DFT (r2SCAN) gives Al9Ni2Y (I4_1/amd) an elastic constant (C11) of 151 GPa, an elastic constant (C12) of 93.5 GPa, an elastic constant (C13) of 81.5 GPa, an elastic constant (C33) of 151 GPa, an elastic constant (C44) of 39.7 GPa and an elastic constant (C66) of 67.6 GPa.
DFT (r2SCAN) gives Cu3Y5 (P4/mmm) an elastic constant (C11) of 103 GPa, an elastic constant (C12) of 38.4 GPa, an elastic constant (C13) of 36.7 GPa, an elastic constant (C33) of 99.8 GPa, an elastic constant (C44) of 30.1 GPa and an elastic constant (C66) of 28.8 GPa.
r²SCAN+rVV10 gives C20H17N3O3 (P1) an elastic constant (C24) of 1.4 GPa, an elastic constant (C25) of -1.2 GPa, an elastic constant (C26) of 2.5 GPa, an elastic constant (C34) of 1.5 GPa, an elastic constant (C35) of -0.6 GPa and an elastic constant (C36) of 3.1 GPa.
DFT (r2SCAN) predicts that AgGeTeO6 (C2/c) has an elastic constant (C44) of 33.5 GPa, an elastic constant (C55) of 26.1 GPa, an elastic constant (C66) of 74.0 GPa, an elastic constant (C15) of 7.7 GPa, an elastic constant (C25) of 0.7 GPa and an elastic constant (C35) of 10.5 GPa.